First-principles data

## triclinic MgFe$_{4}$(PO$_{4}$)$_{4}$ [No. 2]
r2SCAN+U results
average Bader charge of Mg: 1.78 e
average Bader charge of Fe: 1.77 e
average Bader charge of P: 3.86 e
average Bader charge of O: -1.52 e

## monoclinic KMnHP$_{3}$O$_{10}$ [No. 15], (110) facet, terminated by a half layer of MnH, with K beneath, from the bulk band edges
r2SCAN+U results
surface ionisation energy: 6.39 eV

## orthorhombic RbEr$_{2}$Cu$_{3}$S$_{5}$ [No. 63]
r2SCAN results
remark: 4f levels left out
rate of change of the band gap with pressure: -32.8 meV/GPa
calculated hydrostatic deformation potential of the gap (dE_g/dlnV): 2.02 eV
calculated rate of change of the minimum vertical gap with the natural logarithm of volume: -0.02 eV
inverse volume compressibility: 61.7 GPa

## amorphous 47HfO$_{2}$·31SiO$_{2}$·13ZrO$_{2}$·9MgO
r2SCAN+rVV10 results
remark: a learned potential made the glass; this method failed its lab check; its conductivities tend to be low
Allen-Feldman thermal conductivity at 100 K: 0.365 W/(m K)
Allen-Feldman thermal conductivity at 150 K: 0.511 W/(m K)
Allen-Feldman thermal conductivity at 200 K: 0.619 W/(m K)
Allen-Feldman thermal conductivity at 250 K: 0.699 W/(m K)
Allen-Feldman thermal conductivity at 400 K: 0.832 W/(m K)
Allen-Feldman thermal conductivity at 500 K: 0.875 W/(m K)

## monoclinic Cs$_{2}$GeO$_{2}$Se [No. 11]
r2SCAN+rVV10 results
net spin moment: 0.00 μ_B/atom

## hexagonal TbAuSn [No. 186], n-type conduction
HSE06 results
thermoelectric power at 300 K and a carrier density of 1e+18 cm⁻³: -14 μV K⁻¹
thermoelectric power at 300 K and a carrier density of 1e+19 cm⁻³: -15 μV K⁻¹
thermoelectric power at 300 K and a carrier density of 1e+20 cm⁻³: -16 μV K⁻¹
thermoelectric power at 300 K and a carrier density of 1e+21 cm⁻³: -23 μV K⁻¹

## tetragonal Li$_{4}$Ba$_{2}$TlBi$_{3}$ [No. 115]
r2SCAN+rVV10 results
bulk resistivity times mean free path along the axis where the product is largest: 139 ×10⁻¹⁶ Ω m²
transport spin polarization P$_{t}$: -25 %

## monoclinic FeP$_{3}$O$_{11}$ [No. 15], (10-1) facet, O-terminated, with O beneath
r2SCAN+U results
surface energy γ: 0.41 J/m²

## La2Pd2Pt6Sb [Amm2]
r2SCAN results
mean La Bader volume: 20.9 Å^3
mean Pd Bader volume: 17.7 Å^3
mean Pt Bader volume: 20.3 Å^3
mean Sb Bader volume: 20.0 Å^3

## Mg2Rh3Bi [P-3m1]
r2SCAN results
magnitude of e²qQ/h at the Bi site: 17.6 MHz
maximum bismuth nuclear quadrupole resonance (NQR) frequency: 2.94 MHz

## LaSnO [P4/nmm]
r2SCAN+rVV10 results
shear modulus G: 35 GPa
modulus of elasticity in tension: 90 GPa

## monoclinic Sr$_{2}$YSbO$_{6}$ [No. 14], Mg$_{Y}$ defect, growth conditions giving the lowest defect formation energy
r2SCAN with HSE06 band edges results
formation energy at the VBM for charge state 0: 1.17 eV
formation energy at the VBM for charge state -1: 2.30 eV